Crystal; Symmetry; Functional; Result
Nd3 Pt2; R-3, #148; r2SCAN meta-GGA; dNN(Nd–Pt) 2.96 Å
LuAgSe2; P-3m1; r2SCAN meta-GGA; "dNN(Lu–Se) 2.81 Å; dNN(Ag–Se) 2.90 Å"
Ag4 Si2 Sr3; C2/m, #12; r2SCAN meta-GGA; "dNN(Ag–Si) 2.50 Å; dNN(Sr–Ag) 3.28 Å"
C18H11ClN3O4Re; P-1, #2; r2SCAN+rVV10; "dNN(O–H) 0.99 Å; dNN(C–H) 1.08 Å; dNN(C–O) 1.15 Å; dNN(C–N) 1.34 Å; dNN(Re–C) 1.89 Å; dNN(H–Cl) 2.03 Å"
Ni4 Ti5 V1; Pmma, #51; r2SCAN meta-GGA; "dNN(Ti–Ni) 2.51 Å; dNN(Ti–V) 2.66 Å"
Li1 Mo3 O12 Sr4; Im-3m, #229; r2SCAN+U; "dNN(Mo–O) 1.87 Å; dNN(Li–O) 2.11 Å; dNN(Sr–O) 2.82 Å"
Al1 Ca1 Pd1 Si2; I-4m2, #119; r2SCAN meta-GGA; "nearest-neighbour spacing d(Si–Si) 2.35 Å; dNN(Al–Si) 2.51 Å; dNN(Pd–Si) 2.51 Å; dNN(Ca–Si) 3.12 Å"
Pt3Ge; Imma; r2SCAN meta-GGA; dNN(Pt–Ge) 2.42 Å